1. monoclinic Mg4Ir4GaP (space group C2): r2SCAN volume of the conventional unit cell (20 atoms) 345.6 Å³
2. corundum-type In2O3 (space group R-3c): LDA unit cell volume (hexagonal axes, Z = 6) 369.4 Å³, volume per atom 12.31 Å³
3. tetragonal ScPd2Ga7 (space group I4/mmm): PBEsol unit-cell volume 338.3 Å³, number of formula units Z 2, volume per atom 16.92 Å³
4. TaMoTe4 (space group P-6m2): rev-vdW-DF2 unit cell volume (Z = 1) 156.4 Å³, volume per atom 26.07 Å³
5. tetragonal Fe2Pd3Au (space group P4/mmm): HSE06 unit cell volume 90.81 Å³, number of formula units Z 1
6. CuInSnGeAs4 (space group I-4): r2SCAN unit cell volume (Z = 2) 398.2 Å³
7. orthorhombic SrAg2GaIn (space group Imm2): HSE06 volume of the conventional unit cell (Z = 2) 241.6 Å³, volume per atom 24.16 Å³
8. hexagonal SrSn2 (space group P6/mmm): SCAN cell volume V 97.56 Å³, number of formula units Z 1
9. tetragonal Hf3Ge2 (space group P4/mbm): HSE06+D3 unit cell volume 180.8 Å³, number of formula units Z 2, volume per atom 18.08 Å³
10. V6SnSi (space group Pm-3): SevenNet-0 (machine-learned potential) unit-cell volume 113.2 Å³, number of formula units Z 1, volume per atom 14.15 Å³
11. In5Al2GaSe8 (space group C2): PET-OMat-S (machine-learned potential) unit cell volume 886.2 Å³, number of formula units Z 2
12. wurtzite gallium monophosphide (space group P6_3mc): LAK volume of the conventional unit cell 84.03 Å³, number of formula units Z 2
13. monoclinic HfMnAu6 (space group C2/m): PBEsol unit cell volume (Z = 2) 272.0 Å³
14. orthorhombic Sc3ZnN (space group Cmcm): r2SCAN unit cell volume (Z = 4) 340.1 Å³
15. monoclinic MgAlSiN3 (space group P2_1): r2SCAN+rVV10 volume of the unit cell 125.9 Å³, number of formula units Z 2
16. tetragonal Y2AuC2 (space group I4/mmm): r2SCAN unit cell volume (Z = 2) 169.9 Å³
17. LiN3 (space group R-3m): SevenNet-l3i5 (machine-learned potential) unit-cell volume (hexagonal axes, 12 atoms) 138.7 Å³, volume per atom 11.55 Å³
18. Sr2RhO2S2 (space group I4/mmm): MACE-MPA-0 (machine-learned potential) volume of the unit cell (14 atoms) 266.1 Å³
19. cubic NbFeSb (niobium iron antimonide) (space group F-43m): r2SCAN conventional cell volume (Z = 4) 207.8 Å³, volume per atom 17.32 Å³
20. TiGa2Sn2 (space group Pn-3m): r2SCAN volume of the conventional unit cell (Z = 2) 230.8 Å³, volume per atom 23.08 Å³
21. trigonal Al3As2Sb (space group P3m1): PBEsol unit-cell volume 149.1 Å³, number of atoms in the cell 6
22. CsKAl2Pb2 (space group P4mm): HSE06 conventional cell volume 210.9 Å³, number of formula units Z 1
23. CsCl-type ruthenium monosilicide: PBE volume of the conventional unit cell 25.32 Å³, number of atoms in the cell 2, volume per atom 12.66 Å³
24. Rh3In2S2 (space group R-3m): r2SCAN cell volume (hexagonal axes, 21 atoms) 374.1 Å³
25. Cd4SSe2Te (space group R3m): PET-OMAD-S (machine-learned potential) volume of the conventional unit cell (hexagonal axes) 546.2 Å³, number of formula units Z 3
26. MnRh2Lu (space group Fm-3m): PET-OMat-S (machine-learned potential) cell volume 260.7 Å³, number of formula units Z 4
27. Hf2NiCu3Al2 (space group P3m1): r2SCAN conventional cell volume (8 atoms) 118.1 Å³
28. orthorhombic ZnHfN2 (space group Fdd2): PBEsol (remark: doubtful: it relaxed to a cell whose proportions differ from the given one's by over 8%) volume of the conventional unit cell (32 atoms) 424.3 Å³, volume per atom 13.26 Å³
29. cubic perovskite magnesium metastannate: PBEsol volume of the unit cell (Z = 1) 63.09 Å³
30. MoWCo4Ni2 (space group Cmmm): r2SCAN cell volume V (16 atoms) 182.2 Å³
31. Zr2NiAl8 (space group P4/mmm): LDA cell volume 174.8 Å³, number of formula units Z 1, volume per atom 15.89 Å³
32. monoclinic InGa2AlSb4 (space group C2/m): PBEsol cell volume V 389.3 Å³, number of formula units Z 2, volume per atom 24.33 Å³